1. RhPdO4 (space group Pmmm): DFT (PBEsol) net magnetic moment per formula unit 0.00 μB
2. MgCu2-type cerium dialuminide: PBE0 net magnetic moment per formula unit 1.36 μB
3. Pt3HgSe2 (space group R-3m): r2SCAN+D4 net magnetic moment per formula unit 0.00 μB
4. SnFe3 (space group Pm-3m): r2SCAN meta-GGA net magnetic moment per formula unit 7.93 μB
5. CsCl-type CoBe: DFT (PBEsol) net magnetic moment per formula unit 0.34 μB
6. CrK2As2O8 (space group Pba2): r2SCAN meta-GGA (remark: another spin order may be lower) net magnetic moment per formula unit 2.00 μB
7. strontium copper tungstate (Sr2CuWO6) (space group Fm-3m): HSEsol (remark: another spin order may be lower) net magnetic moment per formula unit 1.0 μB
8. ZrMnFe (space group Cmcm): r2SCAN meta-GGA net magnetic moment per formula unit 0.00 μB
9. ScYCs2O4 (space group Cmc21): DFT (PBE) net magnetic moment per formula unit 0.00 μB
10. GaTi3H (space group Pm-3m): r2SCAN meta-GGA net magnetic moment per formula unit 0.00 μB
11. V4Ti2CN5 (space group P3m1): HSE06 hybrid DFT (remark: another spin order may be lower) net magnetic moment per formula unit 2.75 μB
12. r-Al2Ti: r2SCAN meta-GGA net magnetic moment per formula unit 0.00 μB
13. NiAs-type chromium antimonide: revTPSS net magnetic moment per formula unit 0.00 μB
14. CoErSi2 (space group Cmcm): HSE06 hybrid DFT (remark: other calculations of this phase find no net moment) net magnetic moment per formula unit 3.09 μB
15. CrCuBaTe3 (space group P21/m): r2SCAN meta-GGA (remark: other calculations of this phase find no net moment) net magnetic moment per formula unit 3.00 μB
16. InWN3 (space group Pna21): r2SCAN meta-GGA net magnetic moment per formula unit 0.00 μB
17. Al2TiMg (space group P4/mmm): r2SCAN meta-GGA net magnetic moment per formula unit 0.00 μB
18. AlGa7Be3I16 (space group P1): r2SCAN+rVV10 net magnetic moment per formula unit 0.00 μB